Calculated properties

Within MACE-MPA-0 (machine-learned potential), In4Si3GeO14 in Pm, monoclinic is found to have a cell volume V of 274.7 Å³ and a number of formula units Z of 1.
Within GGA-PBEsol, TiCrN2 in Pmm2, orthorhombic is found to have a unit-cell volume (Z = 1) of 34.26 Å³.
CdMgS2 in P4/mmm, tetragonal was studied in PBEsol+SOC, where its unit cell volume equals 75.03 Å³ and its number of atoms in the cell equals 4.
CuSF in C2/m was studied in r2SCAN+D3(BJ)-ATM, where its unit cell volume equals 173.6 Å³ and its number of atoms in the cell equals 12.
Within GGA-PBE, Bi2Te3 in R-3m, rhombohedral is found to have a unit cell volume (hexagonal axes, Z = 3) of 553.8 Å³.
Within GGA-PBEsol, KAgI2 in P-3m1 is found to have a volume of the conventional unit cell (4 atoms) of 134.9 Å³.
Within SevenNet-0 (machine-learned potential), In2GaAs3 in I-4m2, tetragonal is found to have a volume of the conventional unit cell (12 atoms) of 331.7 Å³.
Al3BN3P in P3m1 was studied in PET-OMAD-S (machine-learned potential), where its unit cell volume equals 87.41 Å³, its number of formula units Z equals 1 and its volume per atom equals 10.93 Å³.
Within GGA-PBEsol, MgLaNO in Pmc21, orthorhombic is found to have a volume of the unit cell (Z = 2) of 129.0 Å³.
NaBa2O6I in Fm-3m was studied in MACE-MPA-0 (machine-learned potential), where its conventional cell volume (Z = 4) equals 607.3 Å³.
Within r2SCAN+rVV10, Y2CI2 in P-3m1, trigonal is found to have a unit cell volume (5 atoms) of 134.9 Å³.
ZnAlInSe4 in I-4 was studied in PET-OMAD-S (machine-learned potential), where its unit-cell volume equals 347.7 Å³ and its number of atoms in the cell equals 14.
Within r2SCAN+U, Ge2V2O7 in C2/c, monoclinic is found to have a unit cell volume (44 atoms) of 560.6 Å³.
Within GGA-PBE, CoBeB in Cmcm, orthorhombic is found to have a unit cell volume of 94.20 Å³ and a number of formula units Z of 4.
Within HSE06 hybrid DFT, K2Pd in P6/mmm, hexagonal is found to have a volume of the unit cell of 93.98 Å³ and a number of atoms in the cell of 3.
Within HSE06 hybrid DFT, Rh4NiAu in P4/mmm, tetragonal is found to have a unit cell volume (Z = 1) of 82.29 Å³ and a volume per atom of 13.72 Å³.